crystal & space group & theory & remark & result \\
\hline
Hg$_2$MgSSe$_2$ & P$\bar{3}$m1 & LDA & - & volume of the conventional unit cell (Z = 1) 124.3 Å³ \\
La$_5$NiPb$_3$ & P6$_3$/mcm & r2SCAN & - & cell volume 580.0 Å³; number of atoms in the cell 18 \\
LaMnF$_6$ & C2/c & r2SCAN+U & - & conventional cell volume (Z = 4) 398.4 Å³ \\
ThCr2Si2-type SrPd$_2$Sb$_2$ & I4/mmm & r2SCAN+rVV10 & - & unit cell volume 234.3 Å³; number of atoms in the cell 10 \\
SrPt2ZnGa & I4mm & r2SCAN & - & unit cell volume 198.4 Å³; number of formula units Z 2 \\
AuSn & P6/mmm & MACE-MPA-0 (machine-learned potential) & doubtful: it relaxed to a cell whose proportions differ from the given one's by over 8% & unit cell volume 149.5 Å³; number of atoms in the cell 6 \\
Pu2Br5 & P21/m & r2SCAN+rVV10 & - & conventional cell volume (14 atoms) 437.1 Å³ \\
ordered Hf$_{0.5}$ZrTi$_{0.5}$N & Amm2 & PBEsol & - & volume of the conventional unit cell (12 atoms) 175.7 Å³ \\
Lu2YFe3Al3 & R-3m & r2SCAN & - & cell volume (hexagonal axes, Z = 6) 957.4 Å³; volume per atom 17.73 Å³ \\
CaAg$_2$Al$_3$ & P6/mmm & r2SCAN & - & cell volume V 115.1 Å³; number of atoms in the cell 6 \\
NbW$_2$S$_4$Te$_2$ & Cm & rVV10 & - & unit cell volume 389.0 Å³; number of formula units Z 2 \\
TiNb$_2$N$_3$ & I4/mmm & MACE-MPA-0 (machine-learned potential) & - & unit cell volume 125.7 Å³; number of atoms in the cell 12 \\
SrGe2BrCl5 & Cm & rVV10 & - & conventional cell volume (18 atoms) 500.5 Å³ \\
VMn$_2$ & I4/mmm & LDA & - & volume of the conventional unit cell (Z = 2) 64.89 Å³ \\
antifluorite K$_2$Se & - & r2SCAN & - & conventional cell volume (Z = 4) 453.7 Å³ \\
SnGe3 & P-3m1 & PET-OMat-S (machine-learned potential) & - & unit-cell volume 216.2 Å³; number of formula units Z 2 \\